{"formula": "Zr2SnSSe5", "sg": "P3m1", "xc": "rev-vdW-DF2", "formation enthalpy [eV/atom]": -1.08}
{"formula": "SrCa2Se3", "sg": "P-3m1", "xc": "MACE-MPA-0+D3(BJ) (machine-learned potential)", "formation enthalpy [eV/atom]": -2.13}
{"formula": "MgCl2·6H2O", "sg": "C2/m", "xc": "r2SCAN+rVV10", "formation enthalpy [eV/atom]": -1.28, "measured": "formation enthalpy = -2499 kJ/mol for MgCl2(H2O)6 (bischofite, 298 K)"}
{"formula": "SrPbAlTaO6", "sg": "F-43m", "xc": "LDA", "remark": "doubtful: it includes the strain energy of another functional's geometry", "formation enthalpy [eV/atom]": -3.11}
{"formula": "EuHg", "sg": "Pm-3m", "xc": "HSE06", "remark": "doubtful: it includes the strain energy of another functional's geometry", "formation enthalpy [eV/atom]": -0.53}
{"formula": "Ca2AgZn", "sg": "P2_1/m", "xc": "r2SCAN", "formation enthalpy [eV/atom]": -0.27}
{"formula": "CaSn2S5", "sg": "Pmmn", "xc": "PET-OMat-S+D3(BJ) (machine-learned potential)", "formation enthalpy [eV/atom]": -0.86}
{"formula": "V3Ni12Al", "sg": "P-6m2", "xc": "r2SCAN", "formation enthalpy [eV/atom]": -0.27}
{"formula": "Tl2HgUCl6", "sg": "P1", "xc": "r2SCAN+U", "formation enthalpy [eV/atom]": -1.51}
{"formula": "UP2O8I", "sg": "C2/m", "xc": "r2SCAN", "formation enthalpy [eV/atom]": -2.41}
{"formula": "Ca2Ag", "sg": "I4/mcm", "xc": "LDA", "remark": "doubtful: it includes the strain energy of another functional's geometry", "formation enthalpy [eV/atom]": -0.21}
{"formula": "AgFeIr2", "sg": "Fm-3m", "xc": "SOGGA", "formation enthalpy [eV/atom]": 0.46}
{"formula": "Ba2Ti2Si3O12", "sg": "P213", "xc": "r2SCAN", "formation enthalpy [eV/atom]": -3.23}
{"formula": "Pb2HgSeTe2", "sg": "Imm2", "xc": "r2SCAN-L", "remark": "doubtful: it includes the strain energy of another functional's geometry", "formation enthalpy [eV/atom]": -0.34}
{"formula": "MgIr2Si2", "sg": "P4/nmm", "xc": "r2SCAN", "formation enthalpy [eV/atom]": -0.72}
{"formula": "Sr2NiPdS4", "sg": "C2/m", "xc": "PET-OMat-S (machine-learned potential)", "formation enthalpy [eV/atom]": -1.18}